La3Y2LuSb3P3 [Cm] was studied in r2SCAN+rVV10, where its unit cell volume (Z = 2) equals 673.6 Å³.

Within GGA-PBEsol, ordered In$_{0.2}$Ga$_{0.8}$Sb [I$\bar{4}$m2] is found to have a unit cell volume of 594.3 Å³ and a number of atoms in the cell of 20.

Within r²SCAN, pentalithium gallate [Pmmn] is found to have a unit cell volume of 190.6 Å³ and a number of formula units Z of 2.

Within LAK, cubic cesium silver indium chloride is found to have a unit cell volume (40 atoms) of 1188 Å³ and a volume per atom of 29.70 Å³.

Within MACE-MPA-0 (machine-learned potential), HgCaGeSe$_3$ [P$\bar{6}$] is found to have a unit cell volume (6 atoms) of 197.5 Å³ and a volume per atom of 32.92 Å³.

Within r2SCAN+rVV10, niobium dioxide chloride [P2$_1$/m] is found to have a unit cell volume (Z = 2) of 145.8 Å³.

Within r²SCAN, Mn2CoSi [Pmmm] is found to have a unit cell volume of 47.32 Å³ and a number of atoms in the cell of 4.

B2 MgTm was studied in r²SCAN, where its unit cell volume equals 56.03 Å³ and its number of formula units Z equals 1.